formula, symmetry, theory, remark, result
tetragonal CHN, I4mm, PET-OMAD-S+D3(BJ) (machine-learned potential), -, cell volume V (Z = 2) 73.45 Å³; volume per atom 12.24 Å³
CuGaP2Se6, P-31c, r2SCAN+D3(BJ), -, cell volume V 444.5 Å³; number of formula units Z 2; volume per atom 22.22 Å³
Hf3Rh2Pt, P4/mmm, r²SCAN, doubtful, cell volume V (6 atoms) 105.5 Å³
Pd3Zr2Ca, P4/mmm, r²SCAN, -, cell volume V (Z = 1) 120.8 Å³; volume per atom 20.14 Å³
Sn3Si2Ge, I-4m2, PET-OMAD-S (machine-learned potential), -, cell volume V (Z = 2) 326.6 Å³
VPbO3, Imma, r2SCAN+U, -, cell volume V (Z = 4) 295.8 Å³
Al2LuScO6, I-42m, GGA-PBE, -, cell volume V 194.6 Å³; number of formula units Z 2; volume per atom 9.732 Å³
IrCs2Cl4IBr, I4mm, r²SCAN, -, cell volume V 584.6 Å³; number of atoms in the cell 18